Computed values

| Formula | Space group | Case | Functional | Result |
|---|---|---|---|---|
| TaWNbRu | F-43m | - | DFT-PBEsol | V/N 16 A^3/atom |
| Ba2SbF2 | I4/mmm | - | r²SCAN+rVV10 | V/N 27 A^3/atom |
| CaTaN2 | R-3m | - | DFT-PBEsol | bulk resistivity at room temperature 40 μΩ-cm |
| NaAsTe2 | R-3m | - | r²SCAN+rVV10 with independent particles and G0W0's gap, at 1064 nm | double refraction at 1064 nm (if that is longer than the direct-gap wavelength) 1.261; refractive index n at 1064 nm (below the direct band gap) 4.74 |
| K2B4O7 (potassium tetraborate) | P-1 | gap: G0W0 | the Bethe-Salpeter equation (on r²SCAN's bands) | BSE-calculated electron–hole binding energy of the lowest-lying spin-singlet exciton 1.500 eV; energy of the first bright exciton relative to the lowest singlet exciton 643 meV; splitting between the lowest singlet and the first non-dark singlet 0.000 meV; total oscillator strength of the first bright excitonic transition 0.18 per nm³; oscillator strength of the first bright exciton along its strongest polarization direction 0.6 per nm³; ΔE_ST 130.7 meV |
| RaIn2Ga2 | I4/mmm | - | anisotropic Eliashberg theory in PBEsol | anisotropic Eliashberg T_c 0.0 K |
| Lu2Mn3Si5 | P4/mnc | double counting: fixed, kelvin: 600 | PBEsol+DMFT at 600 K with a fixed double counting | magnetic-ion contribution to the states at the poorer edge of the DMFT gap (0 if there is no gap or a wide band sets it) 0.0 %; mean long-time local moment on manganese in dynamical mean-field theory 1.0 μB |
| Na2CrReO6 | Fm-3m | - | r²SCAN+U | ρ 5.76 g/cc; energy above the convex hull of competing phases 72 meV atom⁻¹ |
| Ta3NbN4O4 | Cm | (001)-plane biaxial strain: +2% | DFT (r2SCAN) | V/N 14 A^3/atom |
| Bi2TeCl | R-3m | - | hybrid DFT (HSE06) | calculated energy band gap 0.0 eV |
| BaPb2S3 | I4/mmm | - | G0W0 with spin-orbit coupling | calculated energy band gap 1.4 eV |
| Na4FeO4 (sodium ferrate(IV)) | C2/c | double counting: following, kelvin: 600 | PBEsol+DMFT at 600 K, paramagnetic | band gap of the paramagnetic state from DMFT 0.7 eV; largest PM-state long-lived site magnetic moment along one axis calculated with DMFT 3.7 μB; largest DMFT instantaneous local moment m_inst along the spin quantisation axis 3.86 μB |
| SrAg3(PO4)2 | C2/m | - | DFT (r2SCAN) | calculated energy band gap 0.4 eV |
| MnTi2Br6 | P-31m | - | r²SCAN+U+rVV10 | maximum local magnetic moment 4.55 μB; magnetic polarization J 0.00 T; energetic preference for ferromagnetism over the lowest-lying alternative ordering -14 meV per magnetic atom |
| P2O3 (phosphorus trioxide) | P2_1/m | - | DFT-PBE | calculated energy band gap 3.9 eV |
| zinc-blende aluminum phosphide | F-43m | - | DFT-PBEsol | reciprocal of the direction-averaged inverse hole effective mass 0.342 m_0; arithmetic mean of the Voigt and Reuss shear moduli 45.99 GPa; polycrystalline Young's modulus (Hill) 117.3 GPa; elastic constant C11 128.3 GPa; elastic constant C12 66.17 GPa |